Calculated properties

| compound | symmetry | method | volume [Å³/atom] |
|---|---|---|---|
| Ca3Cu3Ga8 | No. 12 | DFT-r2SCAN | 18 |
| Tl3Bi3UTe8 | No. 166 | r²SCAN+rVV10 | 37 |